DFT results

According to r²SCAN+rVV10 shifted to the HSE06 gap, C14H18Cl2N2Pd in P-1 has a static index of refraction (electronic only) of 1.77, an ε∞ of 3.15, a n(589 nm) of 1.81, an optical birefringence (λ → ∞) of 0.191, a birefringence at a wavelength of 589 nm of 0.208 and an Abbe number Vd of 29. At the r²SCAN shifted to the HSE06 gap level, CsCdInF6 in Imma shows a static index of refraction (electronic only) of 1.46, an ε∞ of 2.12, a n(589 nm) of 1.47, an optical birefringence (λ → ∞) of 0.006, a birefringence at a wavelength of 589 nm of 0.006 and an Abbe number Vd of 72. At the r²SCAN+U shifted to the HSE06 gap level, MnGaF5 in Immm shows a static index of refraction (electronic only) of 1.45, an ε∞ of 2.11, a n(589 nm) of 1.46, an optical birefringence (λ → ∞) of 0.015, a birefringence at a wavelength of 589 nm of 0.016 and an Abbe number Vd of 78. At the r²SCAN+rVV10 shifted to the HSE06 gap level, silver antimony selenide (AgSbSe2) in C2/c shows a static index of refraction (electronic only) of 3.57, an ε∞ of 12.7, a n(589 nm) of 4.86, an optical birefringence (λ → ∞) of 0.350, a birefringence at a wavelength of 589 nm of 1.180 and a lowest photon energy with direct absorption coefficient α_dir ≥ 1 μm⁻¹ of 1.59 eV. At the r²SCAN+rVV10 shifted to the HSE06 gap level, C14H24F4N4Ti in P-1 shows a static index of refraction (electronic only) of 1.69, an ε∞ of 2.87, a n(589 nm) of 1.73, an optical birefringence (λ → ∞) of 0.195, a birefringence at a wavelength of 589 nm of 0.237 and an Abbe number Vd of 23. At the r²SCAN+rVV10 shifted to the HSE06 gap level, orthorhombic GeS2 in Fdd2 shows a static index of refraction (electronic only) of 2.26, an ε∞ of 5.11, a n(589 nm) of 2.36, an optical birefringence (λ → ∞) of 0.052, a birefringence at a wavelength of 589 nm of 0.064 and an Abbe number Vd of 17. Measurements on GeS2 (Fdd2) find a refractive index of 2.3 (orthorhombic, single crystal, greatest principal value, yellow light). According to r²SCAN+U+rVV10 shifted to the HSE06 gap, CsDyVBr6 in P312 has a static index of refraction (electronic only) of 1.73, an ε∞ of 3.01, a n(589 nm) of 1.77, an optical birefringence (λ → ∞) of 0.013, a birefringence at a wavelength of 589 nm of 0.016 and an Abbe number Vd of 32. At the r²SCAN+U+rVV10 shifted to the HSE06 gap level, K2Fe2Cl7 in C2/m shows a static index of refraction (electronic only) of 2.02, an ε∞ of 4.07, an optical birefringence (λ → ∞) of 0.915, a birefringence at a wavelength of 589 nm of 1.734 and a lowest photon energy with direct absorption coefficient α_dir ≥ 1 μm⁻¹ of 1.29 eV. According to r²SCAN shifted to the HSE06 gap, NaCuP2O7 in Cc has a static index of refraction (electronic only) of 1.99, an ε∞ of 3.96, a n(589 nm) of 2.38, an optical birefringence (λ → ∞) of 0.147, a birefringence at a wavelength of 589 nm of 0.202 and a lowest photon energy with direct absorption coefficient α_dir ≥ 1 μm⁻¹ of 2.28 eV. According to r²SCAN shifted to the HSE06 gap, La2NCl3 in Ibam has a static index of refraction (electronic only) of 2.02, an ε∞ of 4.10, a n(589 nm) of 2.08, an optical birefringence (λ → ∞) of 0.036, a birefringence at a wavelength of 589 nm of 0.042 and an Abbe number Vd of 26. According to r²SCAN+rVV10 shifted to the HSE06 gap, K3BiTe3 in P2_13 has a static index of refraction (electronic only) of 2.45, an ε∞ of 6.00, a n(589 nm) of 3.06, a lowest photon energy with direct absorption coefficient α_dir ≥ 1 μm⁻¹ of 2.19 eV, a calculated absorption edge offset above Eg of 0.04 eV and a lowest photon energy with direct absorption coefficient α_dir ≥ 10 μm⁻¹ of 2.30 eV. At the r²SCAN+U shifted to the HSE06 gap level, ZnMn3O6 in P2_1/c shows a static index of refraction (electronic only) of 2.40, an ε∞ of 5.74, a n(589 nm) of 2.56, an optical birefringence (λ → ∞) of 0.261, a birefringence at a wavelength of 589 nm of 0.311 and a lowest photon energy with direct absorption coefficient α_dir ≥ 1 μm⁻¹ of 2.52 eV.